Calculated properties

compound, space group, functional, result
CeLaO2Se, "P3m1, #156", r2SCAN meta-GGA, average Bader volume per La atom 19.8 Å³; average Bader volume per Ce atom 19.2 Å³; average Bader volume per O atom 15.2 Å³; average Bader volume per Se atom 32.4 Å³
WGe2, I4/mmm, r2SCAN meta-GGA, average Bader volume per W atom 15.8 Å³; average Bader volume per Ge atom 14.7 Å³
SnPb3Te4, "Pmn21, #31", r²SCAN+rVV10, average Bader volume per Pb atom 31.9 Å³; average Bader volume per Sn atom 33.1 Å³; average Bader volume per Te atom 46.3 Å³
TaK5O5, "C2/c, #15", r2SCAN meta-GGA, average Bader volume per K atom 19.7 Å³; average Bader volume per Ta atom 11.0 Å³; average Bader volume per O atom 18.2 Å³
Rh2ZnAl, Pmma, r2SCAN meta-GGA, average Bader volume per Rh atom 18.7 Å³; average Bader volume per Zn atom 10.5 Å³; average Bader volume per Al atom 5.0 Å³
Al2Nb3Ti3, "Pmmm, #47", r2SCAN meta-GGA, average Bader volume per Ti atom 12.4 Å³; average Bader volume per Nb atom 20.3 Å³; average Bader volume per Al atom 18.8 Å³
GaFe5P, "P4/mmm, #123", r2SCAN meta-GGA, average Bader volume per Fe atom 11.6 Å³; average Bader volume per Ga atom 13.1 Å³; average Bader volume per P atom 15.5 Å³
ZrBaS3, "Cc, #9", r²SCAN+rVV10, average Bader volume per Ba atom 27.4 Å³; average Bader volume per Zr atom 12.1 Å³; average Bader volume per S atom 29.4 Å³
La2AuZn4Ge3, P-4m2, r2SCAN meta-GGA, average Bader volume per La atom 22.6 Å³; average Bader volume per Au atom 24.2 Å³; average Bader volume per Zn atom 15.2 Å³; average Bader volume per Ge atom 22.5 Å³
Ir8Ni, "I4/mmm, #139", r2SCAN meta-GGA, average Bader volume per Ni atom 9.8 Å³; average Bader volume per Ir atom 14.4 Å³
FrCm2Cl8, "Cmmm, #65", r²SCAN+rVV10, average Bader volume per Fr atom 41.6 Å³; ⟨V_Bader⟩(Cm) 18.2 Å³; average Bader volume per Cl atom 28.9 Å³
In2Au4Mg2Ba3, "P-3m1, #164", r2SCAN meta-GGA, average Bader volume per Ba atom 28.9 Å³; average Bader volume per Mg atom 10.5 Å³; average Bader volume per Au atom 41.4 Å³; average Bader volume per In atom 29.0 Å³
Ru6Ta2B, "Fm-3m, #225", r2SCAN meta-GGA, average Bader volume per Ta atom 12.8 Å³; average Bader volume per Ru atom 15.3 Å³; average Bader volume per B atom 5.8 Å³
Ac3Cu2CmO8, P4mm, r²SCAN+U, average Bader volume per Cu atom 12.8 Å³; average Bader volume per Ac atom 20.7 Å³; ⟨V_Bader⟩(Cm) 16.8 Å³; average Bader volume per O atom 13.4 Å³
NiFe2Br8, C2/m, r²SCAN+U+rVV10, average Bader volume per Ni atom 11.3 Å³; average Bader volume per Fe atom 12.3 Å³; average Bader volume per Br atom 35.6 Å³
Ru3V5, "Cmmm, #65", r2SCAN meta-GGA, average Bader volume per V atom 10.2 Å³; average Bader volume per Ru atom 18.3 Å³
Sn4Au4Zr2Hf, "I-42m, #121", r2SCAN meta-GGA, average Bader volume per Hf atom 15.4 Å³; average Bader volume per Zr atom 15.6 Å³; average Bader volume per Au atom 28.8 Å³; average Bader volume per Sn atom 26.2 Å³
Co2Mg2Ge, "P4/mbm, #127", r2SCAN meta-GGA, average Bader volume per Mg atom 6.1 Å³; average Bader volume per Co atom 20.4 Å³; average Bader volume per Ge atom 22.3 Å³
Ti3Sn2VP6O24, "R3, #146", r²SCAN+U, average Bader volume per Ti atom 7.2 Å³; average Bader volume per Sn atom 24.6 Å³; average Bader volume per V atom 8.4 Å³; average Bader volume per P atom 2.8 Å³; average Bader volume per O atom 15.8 Å³
SrLaNi10, Pmmm, r2SCAN meta-GGA, average Bader volume per Sr atom 16.1 Å³; average Bader volume per La atom 19.1 Å³; average Bader volume per Ni atom 13.4 Å³
Ga4InAg4, "P42/nmc, #137", r2SCAN meta-GGA, average Bader volume per Ag atom 19.8 Å³; average Bader volume per In atom 22.8 Å³; average Bader volume per Ga atom 16.6 Å³
Hg2PbRb2Se4, "C2/m, #12", r²SCAN+rVV10, average Bader volume per Rb atom 28.8 Å³; average Bader volume per Pb atom 25.0 Å³; average Bader volume per Hg atom 24.8 Å³; average Bader volume per Se atom 35.8 Å³
Ra2TeF2, "I4/mmm, #139", r²SCAN+rVV10, average Bader volume per Ra atom 29.7 Å³; average Bader volume per Te atom 51.9 Å³; average Bader volume per F atom 15.9 Å³
CuLaBN, "P4/nmm, #129", r2SCAN meta-GGA, average Bader volume per La atom 19.1 Å³; average Bader volume per Cu atom 13.0 Å³; average Bader volume per B atom 7.9 Å³; average Bader volume per N atom 14.5 Å³